Calculated properties

r²SCAN predicts that AgPdCl2F4 (P-1) has a states at the Fermi level of 0.26 per eV per atom.
r²SCAN+rVV10 with HSE06 band edges predicts that a monoclinic MnPS3 (001)/orthorhombic MgSiN2 (120) stack has a valence offset (film less substrate) of 0.603 eV and a conduction offset (film less substrate) of -2.00 eV.
PBEsol gives Ag2ClI (I-42d) (remark: doubtful) a mean electronic relative permittivity of 4.961 and a long-wavelength refractive index (mean over directions) of 2.227.
GW (G0W0@HSE06) predicts that Zn2SSe (P6_3mc) has a computed smallest direct gap of 3.155 eV.
r²SCAN+rVV10 shifted to the HSE06 gap predicts that C16H34N6O4S2 (P-1) has a refractive index at 589 nm (at 27° from a) of 1.59, a refractive index at 589 nm (at 58° from c) of 1.72 and a refractive index at 589 nm (at 24° from b) of 1.91.
r²SCAN gives the (302) surface of Ti5Si4 (P41212) a work function of 4.36 eV.
HSE06+BSE gives C7H4BrNSe (P2_1) a binding energy of the lowest direct exciton of 0.810 eV and an energy of the lowest bright exciton of 2.391 eV.
r²SCAN+rVV10+SOC gives Cd2HfZrN4 (Imma) (Imma chemical order, 46% hetero-pairs) (remark: doubtful: it includes the strain energy of another functional's geometry) an energy relative to the P2/m order of 4.982 meV/atom.
r²SCAN gives La3Mg2Al (P-3m1) a states at the Fermi level of 0.98 per eV per atom.
an independent-particle absorption spectrum (r²SCAN+U, shifted to HSE06's gap) predicts that Nb2V4O9 (P-3c1) (gap: HSE06, wavelength: 589, thickness: 30) has a computed height of the onset of absorption above the band gap of 0.07 eV, a refractive index at 589 nm of 3.95 and a birefringence at 589 nm of 0.556.
r²SCAN+D3(BJ) gives As4S5 (P21) a formation energy of -0.18 eV per atom.
r²SCAN+rVV10 predicts that SrSn3Te4 (R-3m) has a density of 5.95 g/cm³, an energy above competing phases of 38 meV/atom and a cohesive energy of 3.48 eV/atom.